PBEsol+DMFT at 600 K with a fixed double counting, paramagnetic run on MoMnC [#33], double counting: fixed, bands: pbesol, kelvin: 600 finished: PM-state E_gap (DMFT) = 0.0 eV, largest long-lived local moment of the paramagnet along a single axis from dynamical mean-field theory = 2.05 μ_B, largest instantaneous local magnetic moment along one axis from DMFT = 2.73 μ_B
r2SCAN+DMFT at 600 K with J = 1.1 eV, paramagnetic run on MnFe4N5 [#82], j: 1.1, double counting: following, bands: r2scan, kelvin: 600 finished: PM-state E_gap (DMFT) = 0.0 eV
r2SCAN+DMFT at 600 K with U = 5.1 eV, paramagnetic run on yttrium ruthenate pyrochlore, u: 5.1, double counting: following, bands: r2scan, kelvin: 600 finished: PM-state E_gap (DMFT) = 0.0 eV, largest long-lived local moment of the paramagnet along a single axis from dynamical mean-field theory = 1.65 μ_B, largest instantaneous local magnetic moment along one axis from DMFT = 2.05 μ_B
r2SCAN+DMFT at 600 K with a fixed double counting, paramagnetic run on Ta2Co9Si [#164], double counting: fixed, bands: r2scan, kelvin: 600 finished: PM-state E_gap (DMFT) = 0.0 eV, mass enhancement m*/m from DFT+DMFT = 1.43, largest long-lived local moment of the paramagnet along a single axis from dynamical mean-field theory = 0.21 μ_B, largest instantaneous local magnetic moment along one axis from DMFT = 1.42 μ_B